DFT results

compound; space group; method; remark; result
LiSi2P3; Imm2; PBEsol; -; unit cell volume (12 atoms) 225.4 Å³
Cs3RhCl6; R-3; HSE06; -; "unit cell volume (hexagonal axes) 1038 Å³; number of formula units Z 3"
TiPt; Pnma; EAM (force field); doubtful: it relaxed to a cell whose proportions differ from the given one's by over 8%; unit cell volume (Z = 4) 129.3 Å³
Mg2PdPtH8; C2/m; HSE12+SOC; -; "unit cell volume 225.1 Å³; number of formula units Z 2; volume per atom 9.379 Å³"
InSb2S4Cl; C2/m; r2SCAN+rVV10; -; "unit cell volume (Z = 4) 778.6 Å³; volume per atom 24.33 Å³"
InSbPAs; Pmm2; PBE; -; "unit cell volume (4 atoms) 97.87 Å³; volume per atom 24.47 Å³"
Ta4Ir; I4/m; SevenNet-0 (machine-learned potential); -; unit cell volume (Z = 2) 175.1 Å³
CdSn4Se5; I4/m; PBEsol; -; "unit cell volume 512.7 Å³; number of atoms in the cell 20"
CsRb2MnO4; I-42m; HSE06; -; "unit cell volume 349.6 Å³; number of atoms in the cell 16"
Rb3NaSe2; Ibam; r2SCAN+rVV10; -; "unit cell volume 855.8 Å³; number of formula units Z 4"
BaB2S; P4/nmm; r2SCAN+rVV10; -; unit cell volume (Z = 6) 448.1 Å³
CdGaSbS; Pmm2; r2SCAN; -; "unit cell volume 109.4 Å³; number of formula units Z 1"